* ScCu2Au2Sn (Imm2): PET-MAD-S 1.6 (machine-learned potential) (remark: doubtful: the cell and its end members may not have kept one structure) mixing energy relative to ScCu4Sn and ScAu4Sn in the F-43m structure -52.12 meV atom⁻¹